tetragonal tungstia (P4/nmm)
functional: DFT-LDA
unit-cell volume: 108.9 Å³
number of formula units Z: 2

L21 HfCu₂Al
functional: GGA-PBEsol
unit-cell volume: 231.2 Å³
number of atoms in the cell: 16

Mo4Cr3N7 (C2/m)
functional: GGA-PBEsol
unit-cell volume: 260.7 Å³
number of formula units Z: 2
volume per atom: 9.310 Å³

LiBa₂ScO₄ (P4/mmm)
functional: r²SCAN
unit-cell volume (8 atoms): 136.0 Å³
volume per atom: 17.00 Å³

Ba₂AgZn₇ (P4̄m2)
functional: r²SCAN
unit-cell volume: 222.4 Å³
number of formula units Z: 1
volume per atom: 22.24 Å³

Cd3HgS2Te2 (P3m1)
functional: r2SCAN+rVV10+SOC
unit-cell volume: 236.7 Å³
number of formula units Z: 1

In₃Al₂NAs₄ (R3m)
functional: PET-MAD-S 1.6 (machine-learned potential)
unit-cell volume (hexagonal axes, 30 atoms): 701.3 Å³

Cd₁₅PdTe₁₅ (Pc)
functional: r²SCAN
unit-cell volume: 2130 Å³
number of formula units Z: 2

RbNaMg₂F₆ (P4/mmm)
functional: SevenNet-0 (machine-learned potential)
unit-cell volume: 132.2 Å³
number of formula units Z: 1
volume per atom: 13.22 Å³

neptunium diarsenide (NpAs₂) (P4/nmm)
functional: r²SCAN
unit-cell volume: 131.4 Å³
number of atoms in the cell: 6
volume per atom: 21.90 Å³

Ru₂CoPtSi₈ (P2/m)
functional: DFT-LDA
unit-cell volume (Z = 1): 171.9 Å³
volume per atom: 14.32 Å³

ScMgAu2 (Fm-3m)
functional: r²SCAN
unit-cell volume: 293.9 Å³
number of atoms in the cell: 16

Ta₃NbRh₄In₂ (Amm2)
functional: optPBE-vdW
unit-cell volume: 348.2 Å³
number of atoms in the cell: 20

Ta₂NbV₂ (Amm2)
functional: r²SCAN
unit-cell volume (Z = 4): 323.8 Å³
volume per atom: 16.19 Å³

Ti₅CuSb₃ (P6₃/mcm)
functional: r²SCAN
unit-cell volume (18 atoms): 314.6 Å³

half-Heusler ZrPdSn
functional: DFT-LDA
unit-cell volume: 245.1 Å³
number of atoms in the cell: 12

LiIrSe₂ (R3̄m)
functional: MACE-MPA-0 (machine-learned potential)
unit-cell volume (hexagonal axes, 12 atoms): 223.7 Å³

WCu7 (Fm-3m)
functional: GGA-PBEsol
unit-cell volume: 388.0 Å³
number of atoms in the cell: 32

SrLa₂CoO₆ (P2₁)
functional: r2SCAN+U
unit-cell volume: 319.0 Å³
number of atoms in the cell: 20

Na₂Ni₃Fe₂O₁₀ (C2)
functional: r²SCAN
unit-cell volume (34 atoms): 394.7 Å³

Y₂Se₂Te (P3̄m1)
functional: GGA-PBEsol
unit-cell volume: 139.1 Å³
number of formula units Z: 1

Ti5SiSb2 (I4/mcm)
functional: r²SCAN
unit-cell volume (32 atoms): 552.6 Å³

NaAg₂TcBr₈ (P2/m)
functional: r2SCAN+rVV10
unit-cell volume: 327.7 Å³
number of atoms in the cell: 12
volume per atom: 27.31 Å³

Zr₂N₂ICl (R3̄m)
functional: r2SCAN+rVV10
unit-cell volume (hexagonal axes): 689.4 Å³
number of formula units Z: 6

KNpF8 (P4/nmm)
functional: r²SCAN
unit-cell volume (Z = 2): 292.4 Å³

Cr₂NiIn (Cmm2)
functional: r²SCAN
unit-cell volume (Z = 24): 1461 Å³

Be₃CdO₄ (Amm2)
functional: vdW-DF
unit-cell volume (Z = 2): 161.1 Å³
volume per atom: 10.07 Å³

Ag₅Au₃S₄ (P1)
functional: r²SCAN
unit-cell volume: 251.8 Å³
number of atoms in the cell: 12

LuAlSi (I41md)
functional: GGA-PBEsol
unit-cell volume (12 atoms): 226.0 Å³

Cd₂InN (Cmcm)
functional: GGA-PBE
unit-cell volume (16 atoms): 332.9 Å³

Ca₃Au₄P₂ (C2/m)
functional: r²SCAN
unit-cell volume (18 atoms): 384.8 Å³

dimercury oxide (Hg₂O) (Pn3̄m)
functional: r²SCAN
unit-cell volume: 138.4 Å³
number of atoms in the cell: 6
volume per atom: 23.07 Å³